Calculated properties

r²SCAN gives glaserite-type Rb₁.₅Na₀.₅RuO₄ (0001) a surface energy σ of 0.34 J/m2.